DFT results

* CuSbS (010) (No. 62), 5.9 Å thick layer: SOGGA (remark: doubtful: it includes the strain energy of another functional's geometry) surface energy per unit area 0.33 J/m²
* BaSrSbI (R3m), (11-20) surface, 7.3 Å film: SevenNet-0 (machine-learned potential) surface energy per unit area 0.39 J/m²
* Co3Si (110) (No. 63): DFT (r2SCAN) surface energy per unit area 2.07 J/m²
* ScHf2Si2 (100) (No. 127), 3.5 Å thick layer: r²SCAN+SOC (remark: doubtful: it includes the strain energy of another functional's geometry) surface energy per unit area 2.27 J/m²
* Dy4GaS2 (130) (No. 63): DFT (r2SCAN) surface energy per unit area 0.93 J/m²
* TlBa2PbTi2Nb2O12 (111) (No. 115): DFT (r2SCAN) surface energy per unit area 0.99 J/m²
* HgCdPo2 (Pnma), (810) surface: r²SCAN+rVV10 (remark: perhaps lowered by a distortion) surface energy per unit area 0.34 J/m²
* InSb3O6 (100) (No. 5): r²SCAN+rVV10 (remark: perhaps lowered by a distortion) surface energy per unit area 0.78 J/m²
* BeGeSb2 (001) (No. 122), terminated by a half-occupied layer of Sb, with BeGe beneath: r²SCAN+rVV10 surface energy per unit area 0.97 J/m²
* Al2Hf5N3 (R-3m), (10-11) surface: DFT (r2SCAN) surface energy per unit area 2.00 J/m²
* Hg2Cd2ZnTe5 (101) (No. 5): DFT (r2SCAN) surface energy per unit area 0.23 J/m²
* Hg2SnSe4 (101) (No. 82): r²SCAN+rVV10 (remark: may be polar) surface energy per unit area 0.48 J/m²